Ga3Sb2As (Imm2) by PET-OMat-S (machine-learned potential) → volume of the unit cell (12 atoms) 333.9 Å³
hexagonal Lu₅IrSb₃ (P6₃/mcm) by r²SCAN → volume of the unit cell (18 atoms) 434.0 Å³
monoclinic MgZnGa₃ (P2₁/m) by r²SCAN → volume of the unit cell (Z = 2) 178.2 Å³
orthorhombic SrSnO₃ (strontium stannate) (Cmcm) by PET-OMAD-S (machine-learned potential) → volume of the unit cell 263.3 Å³, number of formula units Z 4
trigonal Au₃In₄Bi₃ (P3m1) by GGA-PBEsol → volume of the unit cell 262.3 Å³, number of atoms in the cell 10
Al4N2PSb (Cm) by r2SCAN+rVV10 → volume of the unit cell (Z = 2) 260.2 Å³
monoclinic Zn₃SeTeS (Cc) by LDA → volume of the unit cell 537.4 Å³, number of atoms in the cell 24
rhombohedral La₃Pd₈Ag (R3m) by r²SCAN → volume of the unit cell (hexagonal axes, Z = 3) 694.8 Å³